Zn2Cu3S5 (space group No. 160) / r2SCAN, from the optical spectrum / plasma energy of the free electrons 3.36 eV
AuAg2K2 (space group No. 71) / r2SCAN+rVV10, from the optical spectrum / plasma energy of the free electrons 4.17 eV
Cr4Na7O8 (space group No. 164), wavelength: 633, thickness: 10 / r2SCAN, from the optical spectrum / plasma energy of the free electrons 3.26 eV
Bi2Li4O (space group No. 65), wavelength: 633, thickness: 10 / r2SCAN, from the optical spectrum / plasma energy of the free electrons 6.88 eV
Zr5Ge4 (space group P41212) / r2SCAN, from the optical spectrum / plasma energy of the free electrons 1.98 eV
Tm4S3 (space group No. 166) / r2SCAN+D4, from the optical spectrum / plasma energy of the free electrons 2.63 eV
ScPdTe (space group No. 216), wavelength: 633, thickness: 10 / r2SCAN, from the optical spectrum / plasma energy of the free electrons 4.07 eV
TiTe5 (space group Cmcm) / r2SCAN, from the optical spectrum / plasma energy of the free electrons 2.39 eV